With DFT (r2SCAN), we obtain for Al$_{2}$O$_{8}$SbTa in P2 a unit cell volume (12 atoms) of 120.0 Å³.
With DFT (PBEsol), we obtain for IrMgZn in I4mm a unit cell volume of 88.30 Å³ and a number of atoms in the cell of 6.
Calculations on YPtP in P63/mmc with r2SCAN+rVV10 yield a conventional cell volume of 112.9 Å³, a number of formula units Z of 2 and a volume per atom of 18.82 Å³.
Calculations on B$_{4}$P$_{3}$Sb in Amm2 with GFN1-xTB (tight binding) yield a volume of the conventional unit cell (Z = 2) of 209.6 Å³.
Calculations on PdSe$_{2}$Tl$_{2}$ in Pbam with DFT (r2SCAN) yield a cell volume V of 261.6 Å³ and a number of formula units Z of 2.
With r2SCAN+rVV10, we obtain for Hg$_{2}$Cr$_{2}$O$_{8}$·H$_{2}$O in C2/c a cell volume V of 753.0 Å³ and a number of formula units Z of 4.
With PBE+D3(BJ), we obtain for zinc chloride in P4$_{2}$/nmc a unit cell volume of 144.5 Å³ and a number of formula units Z of 2.
With DFT (PBEsol), we obtain for CoMnNi$_{2}$Pt$_{2}$ in P2/m a conventional cell volume of 74.59 Å³, a number of atoms in the cell of 6 and a volume per atom of 12.43 Å³.
Calculations on Ba$_{2}$ClP in R$\bar{3}$m with DFT (PBEsol) yield a unit cell volume (hexagonal axes, 12 atoms) of 407.0 Å³.
Calculations on AlLi$_{3}$O$_{4}$Sr in P1 with r2SCAN+rVV10 yield a conventional cell volume (18 atoms) of 193.5 Å³.
With DFT (r2SCAN), we obtain for Ca2Cu2Si in Immm a unit-cell volume of 195.5 Å³ and a number of formula units Z of 2.
With DFT (PBEsol), we obtain for barium metatantalate in P$\bar{3}$1m a unit-cell volume of 138.7 Å³ and a number of atoms in the cell of 9.